Calculated properties

MgHfNiPt (F$\bar{4}$3m, no. 216)
functional: r²SCAN
N(E$_{F}$): 0.46 per eV per atom

ZrAuZn$_{2}$ (Cmcm, no. 63)
functional: r²SCAN
N(E$_{F}$): 0.48 per eV per atom